Simulation summary

BaLa2Se4 (space group I-42d) | r2SCAN+rVV10 | cell volume V 792.7 Å³ | number of atoms in the cell 28
VO (space group I-4m2) | r²SCAN (remark: doubtful) | cell volume V 46.93 Å³ | number of formula units Z 2
Pb3Be2S5 (space group C2/m) | HSE | unit cell volume 451.2 Å³ | number of atoms in the cell 20
Pb2CdTe3 (space group P-3m1) | RPBE | volume of the conventional unit cell 207.9 Å³ | number of atoms in the cell 6 | volume per atom 34.66 Å³
SrAgIn2Sn (space group I4mm) | GGA-PBEsol | unit cell volume (10 atoms) 262.4 Å³
face-centered cubic Sr | GGA-PBE | unit cell volume 196.3 Å³ | number of atoms in the cell 4
Nd2Fe15Al2 (space group R-3m) | r²SCAN | unit cell volume (hexagonal axes, 57 atoms) 821.4 Å³
Ru2CuAl3 (space group Cmmm) | r²SCAN | volume of the conventional unit cell (12 atoms) 157.4 Å³
Bi3ScS6 (space group R-3) | r2SCAN+rVV10 | volume of the unit cell (hexagonal axes) 1563 Å³ | number of atoms in the cell 60
diamond cubic Si | GFN1-xTB (tight binding) | cell volume V 175.9 Å³ | number of atoms in the cell 8 | volume per atom 21.98 Å³
MgCd2Cu2O5 (space group Cm) | r²SCAN (remark: not the ground state) | unit-cell volume (Z = 2) 250.4 Å³
La4InGa3 (space group R-3m) | PET-MAD-S 1.6 (machine-learned potential) | conventional cell volume (hexagonal axes) 662.3 Å³ | number of formula units Z 3
MgZrCuZn (space group F-43m) | r²SCAN | unit cell volume 266.6 Å³ | number of atoms in the cell 16 | volume per atom 16.66 Å³
Pd3Bi2S2 (space group C2/m) | r2SCAN+rVV10 | conventional cell volume (Z = 4) 582.7 Å³
Y2CoSnO6 (space group Ibca) | r2SCAN+U+rVV10 | unit-cell volume 1058 Å³ | number of atoms in the cell 80
Ca3LaPd2Zn4 (space group C2) | GGA-PBEsol | cell volume V 428.4 Å³ | number of formula units Z 2